{"formula": "TiK2Se3", "sg": "C2/c", "xc": "r2SCAN+rVV10", "E_above_hull [meV/atom]": 0.0, "cohesive energy of the solid [eV/atom]": 3.92, "crystallographic density Dx [g/cm³]": 3.43}
{"formula": "Na2CuMnO4", "sg": "P2/m", "xc": "r2SCAN+U", "E_above_hull [meV/atom]": 76, "crystallographic density Dx [g/cm³]": 4.33}